[r2SCAN+D3(BJ)-ATM] TiMoAl2 (Imm2): cell volume = 122.8 Å³, number of atoms in the cell = 8
[DFT-PBE] rutile niobium dioxide: volume of the unit cell (6 atoms) = 71.89 Å³, volume per atom = 11.98 Å³
[PBE+U] rhombohedral Sr3LuFeO6 (R-3c): volume of the conventional unit cell (hexagonal axes, Z = 6) = 954.4 Å³, volume per atom = 14.46 Å³
[r2SCAN+rVV10] CsBeAs (C2/m): cell volume V = 342.1 Å³, number of formula units Z = 4
[PET-OMat-S (machine-learned potential)] tetragonal tin diselenide (SnSe2) (I-42d): unit cell volume = 414.8 Å³, number of formula units Z = 4
[r2SCAN+U] MgV4O10 (P-1): cell volume = 182.0 Å³, number of atoms in the cell = 15
[rMS-RPBEl] TmMg3 (Pm-3m) (remark: doubtful: the run may have ended in a false, metastable or unconverged electronic or spin state): cell volume (Z = 1) = 107.1 Å³
[DFT-PBEsol] orthorhombic Fe2IrNi3B6 (Amm2): volume of the unit cell (Z = 2) = 197.5 Å³
[DFT-PBEsol] In4GaSb5 (R-3m): unit cell volume (hexagonal axes) = 798.6 Å³, number of atoms in the cell = 30
[PBE+D3(BJ)] orthorhombic WCTe (Cmc21): conventional cell volume (Z = 4) = 197.5 Å³, volume per atom = 16.46 Å³
[GFN1-xTB (tight binding)] Sn11Si (Cm): volume of the conventional unit cell (24 atoms) = 793.7 Å³
[HSEsol+SOC] hexagonal ScIrGa (P-6m2): volume of the unit cell = 48.77 Å³, number of formula units Z = 1